Simulation summary

GdNi4B [P6/mmm] was studied in DFT (r2SCAN), where its density of states at the Fermi energy equals 0.36 per eV per atom.